Crystal, Symmetry, Theory, Result
AlSi3, P6_3/mmc, r2SCAN, atomic volume 21 Å^3/atom
Ti2VGe, P4/mmm, r2SCAN, mass density 5.87 g/cm³